{"formula": "cesium protactinium platinum antimonide (CsPaPt₂Sb₂)", "sg": "P-3m1", "xc": "r²SCAN+rVV10", "5p orbital population per Cs atom (occupied states)": 6.0, "EF-referenced center of mass of the occupied Cs 5p partial DOS [eV]": -9.84, "6d orbital population per Pa atom (occupied states)": 3.0, "EF-referenced center of mass of the occupied Pa 6d partial DOS [eV]": -3.40, "5f orbital population per Pa atom (occupied states)": 1.7, "EF-referenced center of mass of the occupied Pa 5f partial DOS [eV]": -1.53}
{"formula": "iron palladium oxide (FePd₃O₆)", "sg": "Cmmm", "xc": "r²SCAN+U", "3d orbital population per Fe atom (occupied states)": 6.1, "band center ε_3d − E_VBM of occupied Fe states [eV]": -3.39, "4d orbital population per Pd atom (occupied states)": 8.1, "band center ε_4d − E_VBM of occupied Pd states [eV]": -3.83, "2p orbital population per O atom (occupied states)": 4.9, "band center ε_2p − E_VBM of occupied O states [eV]": -4.33}
{"formula": "scandium gallium aluminum sulfide (ScGa₂AlS₆)", "sg": "C2/c", "xc": "DFT (r2SCAN)", "3d orbital population per Sc atom (occupied states)": 1.5, "4s orbital population per Ga atom (occupied states)": 0.9, "band center ε_4s − E_VBM of occupied Ga states [eV]": -8.04, "4p orbital population per Ga atom (occupied states)": 1.6, "3p orbital population per Al atom (occupied states)": 1.7, "3p orbital population per S atom (occupied states)": 4.7}
{"formula": "Pd-Au-Bi compound Pd₂AuBi", "sg": "Fm-3m", "xc": "DFT (r2SCAN)", "4d orbital population per Pd atom (occupied states)": 9.4, "EF-referenced center of mass of the occupied Pd 4d partial DOS [eV]": -2.78, "5d orbital population per Au atom (occupied states)": 9.7, "EF-referenced center of mass of the occupied Au 5d partial DOS [eV]": -4.34, "6s orbital population per Bi atom (occupied states)": 1.8, "EF-referenced center of mass of the occupied Bi 6s partial DOS [eV]": -11.19}
{"formula": "RbGa3P6O20", "sg": "C2221", "xc": "DFT (r2SCAN)", "4p orbital population per Rb atom (occupied states)": 6.0, "band center ε_4p − E_VBM of occupied Rb states [eV]": -7.89, "4s orbital population per Ga atom (occupied states)": 0.5, "band center ε_4s − E_VBM of occupied Ga states [eV]": -7.60, "4p orbital population per Ga atom (occupied states)": 0.8, "band center ε_4p − E_VBM of occupied Ga states [eV]": -5.09}
{"formula": "SrLa(BO₃)₂", "sg": "C2/c", "xc": "DFT (r2SCAN)", "5d orbital population per La atom (occupied states)": 1.1, "EF-referenced center of mass of the occupied La 5d partial DOS [eV]": -3.17, "4f orbital population per La atom (occupied states)": 0.2, "EF-referenced center of mass of the occupied La 4f partial DOS [eV]": -2.06, "2p orbital population per B atom (occupied states)": 1.0, "EF-referenced center of mass of the occupied B 2p partial DOS [eV]": -4.08}
{"formula": "V-Fe-Rh-Ir compound VFeRhIr", "sg": "I-4m2", "xc": "DFT (r2SCAN)", "5d orbital population per Ir atom (occupied states)": 8.0, "EF-referenced center of mass of the occupied Ir 5d partial DOS [eV]": -3.36}
{"formula": "C6H4BO2Br", "sg": "C2/c", "xc": "r²SCAN+rVV10", "2p orbital population per O atom (occupied states)": 4.5, "band center ε_2p − E_VBM of occupied O states [eV]": -5.65, "4p orbital population per Br atom (occupied states)": 5.1, "band center ε_4p − E_VBM of occupied Br states [eV]": -3.00}